C24H32N2O4 (P-1)
functional: r2SCAN+rVV10
electron effective mass for density of states calculations: 5.9 m0
effective density of states for electrons at T = 300 K: 3.6e+20 cm^-3
ΔE to next CB: 0.45 eV
effective mass (holes): 3.2 m0
density-of-states mass md* for holes: 4.2 m0
Nv at 300 K: 2.2e+20 cm^-3

La3SbO7 (Cmcm, orthorhombic)
functional: DFT (r2SCAN)
electron effective mass for density of states calculations: 0.64 m0
effective density of states for electrons at T = 300 K: 1.3e+19 cm^-3
ΔE to next CB: 1.11 eV
effective mass (holes): 2.1 m0
density-of-states mass md* for holes: 2.5 m0
Nv at 300 K: 1e+20 cm^-3

SbI3Br2Cl6 (P-1, triclinic)
functional: r2SCAN+rVV10
electron effective mass for density of states calculations: 3.9 m0
effective density of states for electrons at T = 300 K: 1.9e+20 cm^-3
ΔE to next CB: 0.53 eV
effective mass (holes): 3.0 m0
density-of-states mass md* for holes: 5.5 m0
Nv at 300 K: 3.2e+20 cm^-3

CsH2F3 (P212121)
functional: DFT (r2SCAN)
electron effective mass for density of states calculations: 0.52 m0
effective density of states for electrons at T = 300 K: 9.3e+18 cm^-3
ΔE to next CB: 1.06 eV
effective mass (holes): 36 m0
density-of-states mass md* for holes: 22 m0
Nv at 300 K: 2.5e+21 cm^-3